Calculated properties

amorphous NiZr alloy (atomic ratio Ni:Zr = 67:33) by r2SCAN (remark: a learned potential made the glass; some cells are partly ordered) => Kubo-Greenwood resistivity at 300 K 162 μΩ·cm
amorphous TaAl alloy by r2SCAN (remark: a learned potential made the glass; some cells are partly ordered) => Kubo-Greenwood resistivity at 300 K 207 μΩ·cm